{"formula": "Rb₂H₄TeO₆", "sg": "C2/c", "xc": "HSE06", "theoretical 1L band gap [eV]": 4.76}